First-principles data

* Br6 In1 Ni1 V1 in P312, trigonal: optB86b-vdW (remark: not the ground state) D(E) averaged from about 0.2 eV below to about 0.2 eV above EF 0.709 states/eV per atom, spin polarization P close to the Fermi level 47.08 %, largest on-site spin moment 2.218 Bohr magnetons
* Hf2TiTe6 in C2/m, +2% biaxial strain in the (100) plane: HSE06+D3(BJ) D(E) averaged from about 0.2 eV below to about 0.2 eV above EF 0.131 states/eV per atom
* C1 Si4 in Imm2, orthorhombic: DFT-PBEsol D(E) averaged from about 0.2 eV below to about 0.2 eV above EF 0.090 states/eV per atom, polycrystalline shear modulus in the Voigt-Reuss-Hill approximation 72.45 GPa, VRH Young's modulus 178.1 GPa, Hill-averaged Poisson ratio 0.229, HV (empirical estimate) 10.94 GPa, vL (polycrystal) 8.763 km s⁻¹
* C1 Mo1 Ti1 in R3̄m, rhombohedral: rev-vdW-DF2 D(E) averaged from about 0.2 eV below to about 0.2 eV above EF 0.854 states/eV per atom
* Cu6 Se1 in R3̄m, rhombohedral: DFT (LDA) D(E) averaged from about 0.2 eV below to about 0.2 eV above EF 0.238 states/eV per atom
* N2 O3 Zr8(110) surface in C2/m, monoclinic, 5.5 Å film: hybrid DFT (HSE06) D(E) averaged from about 0.2 eV below to about 0.2 eV above EF 0.538 states/eV per atom
* Ba2 Pt6 Si1 in C2/m, monoclinic: optB88-vdW D(E) averaged from about 0.2 eV below to about 0.2 eV above EF 0.319 states/eV per atom
* Fe3 Hf1 Ta2 in P4/mmm, tetragonal: WC D(E) averaged from about 0.2 eV below to about 0.2 eV above EF 0.750 states/eV per atom, spin polarization P close to the Fermi level 67.95 %, largest on-site spin moment 1.002 Bohr magnetons
* Pd2 Sn2 Y1 in I4/mmm, tetragonal: AM05 D(E) averaged from about 0.2 eV below to about 0.2 eV above EF 0.532 states/eV per atom
* Ir1 Pt1 in I4₁/amd, tetragonal, on the lattice of IrCo: OFR2 D(E) averaged from about 0.2 eV below to about 0.2 eV above EF 0.825 states/eV per atom, mean magnitude of the group velocity on the Fermi surface 5.926 10⁵ m/s
* Ni1 Sb1 V1 in F4̄3m, cubic, at 2.5 GPa: hybrid DFT (HSE06) D(E) averaged from about 0.2 eV below to about 0.2 eV above EF 0.329 states/eV per atom, spin polarization P close to the Fermi level 76.69 %, largest on-site spin moment 2.274 Bohr magnetons
* Ni4 Pt1 in I4/m, tetragonal: HISS D(E) averaged from about 0.2 eV below to about 0.2 eV above EF 0.278 states/eV per atom, spin polarization P close to the Fermi level -24.97 %, largest on-site spin moment 0.948 Bohr magnetons
* CmPt₂ in Fd3̄m, cubic: DFT (LDA) D(E) averaged from about 0.2 eV below to about 0.2 eV above EF 0.537 states/eV per atom, spin polarization P close to the Fermi level -16.93 %, largest on-site spin moment 6.626 Bohr magnetons
* CsCl-type ruthenium aluminide: OFR2 D(E) averaged from about 0.2 eV below to about 0.2 eV above EF 0.776 states/eV per atom, mean magnitude of the group velocity on the Fermi surface 5.664 10⁵ m/s
* Au1 S1 Sc2 in Cmcm, orthorhombic: DFT (r2SCAN) D(E) averaged from about 0.2 eV below to about 0.2 eV above EF 0.491 states/eV per atom
* Se6 Sn2 Zr1 in R3̄, rhombohedral, -1.2% biaxial strain in the (0001) plane: rVV10 D(E) averaged from about 0.2 eV below to about 0.2 eV above EF 0.293 states/eV per atom, strain energy Es 1.783 meV per atom, average in-plane normal stress (+ tensile, − compressive) -0.982 GPa